Computed values

* CaNbVIr2 (I-4m2): r2SCAN avg. Bader vol. (Ca) 13.5 Å³, avg. Bader vol. (Nb) 15.2 Å³, avg. Bader vol. (V) 11.8 Å³, avg. Bader vol. (Ir) 28.3 Å³